Simulation summary

crystal  symmetry  functional  result
TaRb$_2$SCl$_5$  I4mm, No. 107  r2SCAN+SOC  valence-band spin splitting 0.00 meV; conduction-band spin splitting 0.00 meV
Ba$_3$GeO$_4$  Pmn2$_1$, No. 31  r2SCAN+SOC  valence-band spin splitting 0.00 meV; conduction-band spin splitting 0.00 meV
SnSc$_2$Se$_4$  C2/m, No. 12  r2SCAN+SOC  valence-band spin splitting 0.00 meV; k-linear spin-splitting coefficient of the valence band 0.00 eV Å; conduction-band spin splitting 0.00 meV; spin-splitting coefficient α for conduction electrons 0.00 eV Å
C$_3$H$_3$O$_3$F$_4$  C2/c, No. 15  r2SCAN+SOC  valence-band spin splitting 0.00 meV; k-linear spin-splitting coefficient of the valence band 0.00 eV Å; conduction-band spin splitting 0.00 meV; spin-splitting coefficient α for conduction electrons 0.00 eV Å
C$_{15}$H$_{22}$O$_2$  C2, No. 5  r2SCAN+SOC  valence-band spin splitting 0.00 meV; conduction-band spin splitting 0.00 meV
HfSc$_2$Cs$_2$S$_6$  C2/m, No. 12  r2SCAN+SOC  valence-band spin splitting 0.00 meV; k-linear spin-splitting coefficient of the valence band 0.00 eV Å; conduction-band spin splitting 0.00 meV; spin-splitting coefficient α for conduction electrons 0.00 eV Å
Ti$_2$Ra$_3$S$_7$  I4/mmm, No. 139  r2SCAN+SOC  valence-band spin splitting 0.00 meV; k-linear spin-splitting coefficient of the valence band 0.00 eV Å; conduction-band spin splitting 0.00 meV; spin-splitting coefficient α for conduction electrons 0.00 eV Å
NiK$_4$P$_2$S$_8$  P$\bar{1}$, No. 2  r2SCAN+SOC  valence-band spin splitting 0.00 meV; k-linear spin-splitting coefficient of the valence band 0.00 eV Å; conduction-band spin splitting 0.00 meV; spin-splitting coefficient α for conduction electrons 0.00 eV Å
Ag2HfS3  C2/m  r2SCAN+SOC  valence-band spin splitting 0.00 meV; k-linear spin-splitting coefficient of the valence band 0.00 eV Å; conduction-band spin splitting 0.00 meV; spin-splitting coefficient α for conduction electrons 0.00 eV Å
PtBaS$_6$  P$\bar{1}$, No. 2  r2SCAN+SOC  valence-band spin splitting 0.00 meV; k-linear spin-splitting coefficient of the valence band 0.00 eV Å; conduction-band spin splitting 0.00 meV; spin-splitting coefficient α for conduction electrons 0.00 eV Å
Hg$_2$PbTeO$_6$  R$\bar{3}$, No. 148  r2SCAN+SOC  valence-band spin splitting 0.00 meV; k-linear spin-splitting coefficient of the valence band 0.00 eV Å; conduction-band spin splitting 0.00 meV; spin-splitting coefficient α for conduction electrons 0.00 eV Å
ZrNF  R$\bar{3}$m, No. 166  r2SCAN+SOC  valence-band spin splitting 0.00 meV; k-linear spin-splitting coefficient of the valence band 0.00 eV Å; conduction-band spin splitting 0.00 meV; spin-splitting coefficient α for conduction electrons 0.00 eV Å
Mg2HfS4  P4122  r2SCAN+SOC  valence-band spin splitting 0.00 meV; k-linear spin-splitting coefficient of the valence band 0.05 eV Å; conduction-band spin splitting 0.00 meV
RbNbAs$_2$O$_8$  C2/m, No. 12  r2SCAN+SOC  valence-band spin splitting 0.00 meV; k-linear spin-splitting coefficient of the valence band 0.00 eV Å; conduction-band spin splitting 0.00 meV; spin-splitting coefficient α for conduction electrons 0.00 eV Å
YMg2PaS6  R3  r2SCAN+SOC  valence-band spin splitting 56 meV; conduction-band spin splitting 32 meV
orthorhombic perovskite PbSrO$_3$  -  r2SCAN+SOC  valence-band spin splitting 0.00 meV; k-linear spin-splitting coefficient of the valence band 0.00 eV Å; conduction-band spin splitting 0.00 meV; spin-splitting coefficient α for conduction electrons 0.00 eV Å
Y$_2$SrSe$_4$  Cmcm, No. 63  r2SCAN+SOC  valence-band spin splitting 0.00 meV; k-linear spin-splitting coefficient of the valence band 0.00 eV Å; conduction-band spin splitting 0.00 meV; spin-splitting coefficient α for conduction electrons 0.00 eV Å
HfCdSiO$_5$  C2/c, No. 15  r2SCAN+SOC  valence-band spin splitting 0.00 meV; k-linear spin-splitting coefficient of the valence band 0.00 eV Å; conduction-band spin splitting 0.00 meV; spin-splitting coefficient α for conduction electrons 0.00 eV Å
K2PdAs2  Cmcm  r2SCAN+SOC  valence-band spin splitting 0.00 meV; k-linear spin-splitting coefficient of the valence band 0.00 eV Å; conduction-band spin splitting 0.00 meV; spin-splitting coefficient α for conduction electrons 0.00 eV Å
C6H22N4O16P4Zn4  P-1  r2SCAN+SOC  valence-band spin splitting 0.00 meV; k-linear spin-splitting coefficient of the valence band 0.00 eV Å; conduction-band spin splitting 0.00 meV; spin-splitting coefficient α for conduction electrons 0.00 eV Å
Ga$_2$Ag$_2$Te$_3$S  C2, No. 5  r2SCAN+SOC  valence-band spin splitting 18 meV; k-linear spin-splitting coefficient of the valence band 0.50 eV Å; conduction-band spin splitting 5 meV; spin-splitting coefficient α for conduction electrons 0.46 eV Å
Lu2Te4O11  C2/c  r2SCAN+SOC  valence-band spin splitting 0.00 meV; k-linear spin-splitting coefficient of the valence band 0.00 eV Å; conduction-band spin splitting 0.00 meV; spin-splitting coefficient α for conduction electrons 0.00 eV Å
C$_2$H$_4$K$_2$N$_8$O$_2$  P2$_1$/c, No. 14  r2SCAN+SOC  valence-band spin splitting 0.00 meV; k-linear spin-splitting coefficient of the valence band 0.00 eV Å; conduction-band spin splitting 0.00 meV; spin-splitting coefficient α for conduction electrons 0.00 eV Å
ThKRbBr$_6$  P$\bar{3}$1c, No. 163  r2SCAN+SOC  valence-band spin splitting 0.00 meV; k-linear spin-splitting coefficient of the valence band 0.00 eV Å; conduction-band spin splitting 0.00 meV; spin-splitting coefficient α for conduction electrons 0.00 eV Å
InTiTaO6  P-31c  r2SCAN+SOC  valence-band spin splitting 0.00 meV; k-linear spin-splitting coefficient of the valence band 0.00 eV Å; conduction-band spin splitting 0.00 meV; spin-splitting coefficient α for conduction electrons 0.00 eV Å
Cd$_3$O$_2$Cl$_2$  P2$_1$/c, No. 14  r2SCAN+SOC  valence-band spin splitting 0.00 meV; k-linear spin-splitting coefficient of the valence band 0.00 eV Å; conduction-band spin splitting 0.00 meV; spin-splitting coefficient α for conduction electrons 0.00 eV Å
Ca2Mg2As2O  I4/mmm  r2SCAN+SOC  valence-band spin splitting 0.00 meV; k-linear spin-splitting coefficient of the valence band 0.00 eV Å; conduction-band spin splitting 0.00 meV; spin-splitting coefficient α for conduction electrons 0.00 eV Å
CsPN$_2$  C2/c, No. 15  r2SCAN+SOC  valence-band spin splitting 0.00 meV; k-linear spin-splitting coefficient of the valence band 0.00 eV Å; conduction-band spin splitting 0.00 meV; spin-splitting coefficient α for conduction electrons 0.00 eV Å
AlPO$_4$  I$\bar{4}$, No. 82  r2SCAN+SOC  valence-band spin splitting 0.00 meV; conduction-band spin splitting 0.00 meV
Ag$_5$Na$_3$Cl$_8$  R$\bar{3}$m, No. 166  r2SCAN+SOC  valence-band spin splitting 0.00 meV; k-linear spin-splitting coefficient of the valence band 0.00 eV Å; conduction-band spin splitting 0.00 meV; spin-splitting coefficient α for conduction electrons 0.00 eV Å
C$_{17}$H$_{20}$Br$_2$O  P2$_1$, No. 4  r2SCAN+SOC  valence-band spin splitting 0.00 meV; conduction-band spin splitting 2 meV
C$_{19}$H$_{15}$BrN$_2$O  P$\bar{1}$, No. 2  r2SCAN+SOC  valence-band spin splitting 0.00 meV; k-linear spin-splitting coefficient of the valence band 0.00 eV Å; conduction-band spin splitting 0.00 meV; spin-splitting coefficient α for conduction electrons 0.00 eV Å